DFT results

YCl (R-3m, no. 166) by DFT-r2SCAN (remark: without LO-TO splitting) -> highest optical phonon frequency at Γ 257 cm-1
Sr2Cu(PO4)2 (C2/m, no. 12) by DFT-r2SCAN -> net magnetic moment μ 0.0 μB per atom
Pt3Ga5Si (C2/c, no. 15) by DFT-r2SCAN -> per-atom electron population of the occupied Si(3p) states 2.6, mean energy of the filled silicon 3p states measured from the Fermi level -4.08 eV
(1 0 0) EuCoGe3 surface (I4mm, no. 107) by DFT-r2SCAN -> work function φ 3.9 eV
CdS0.636Se0.364 (P63mc), random alloy by DFT-HSE06 -> calculated band gap with SOC 1.89 eV, calculated band gap bowing parameter 0.22 eV, SOC-corrected bandgap bowing parameter 0.31 eV
beta-Si3N4 (P63/m, no. 176), complex of a Si antisite on the N site and a P dopant on a Si site (SiN–PSi) by DFT-HSE06 (remark: P_Si–Si_N(-1) can rearrange into a lower defect; P_Si–Si_N can rearrange into a lower defect) -> pairing energy ((P_Si-Si_N)[-1] formed from P_Si[0] + Si_N[-1], positive = bound) 5.01 eV
Na2Mo3Te3O16 (C2, no. 5) by DFT-r2SCAN -> energy separation between the two highest valence bands 0.50 eV
C16H16N2O4S (P21, no. 4) by r²SCAN+rVV10 -> dNN(H–N) 1.02 Å, dNN(C–H) 1.08 Å, dNN(O–N) 1.23 Å, dNN(C–O) 1.24 Å, shortest C–C distance 1.38 Å, dNN(O–S) 1.49 Å
majindeite (Mg2Mo3O8), F dopant on an O site (FO), site 6c at 0.49 0.51 0.58, in the growth that favours it most by r²SCAN with HSE06 band edges (remark: further charges may be stable) -> formation energy for EF in the middle of the band gap 0.58 eV
Co2Pd2Ni3 (Cm, no. 8), +3% shear strain between [010] and [100] by DFT-PBEsol -> net magnetic moment μ 0.9 μB per atom
GdIrGe (Pnma) by DFT-r2SCAN -> largest on-site spin moment (sphere-integrated) 7.07 μ_B, E(best non-AM order) − E(best AM order) -5.5 meV per magnetic atom
(0 1 0) SrCrF6 surface (C2/m, no. 12), terminated by 2 F, with SrCrF2 beneath by r²SCAN+U -> surface energy γ 0.2 J m-2